[r2SCAN+rVV10] Al15NiSb12As4 (R3m): formation energy = -0.2 eV per atom
[r2SCAN+rVV10] Ni3Si(111) [Pm-3m]/ScB2(0001) [P6/mmm]: work of separation = 4.71 J/m², shortest distance across = 1.97 Å, contact potential = -0.42 eV